First-principles data

compound & theory & remark & W_sep [J/m^2] \\
\hline
tetragonal PtS(101) covered by tetragonal Mo₅Si₃(100) & r2SCAN+rVV10 & this method failed a lab check: work of separation & 2.58 \\
P63/mcm Nb5N6(10-10) on Fd-3m Si(100) & r2SCAN+rVV10 & this method failed a lab check: work of separation & 2.92 \\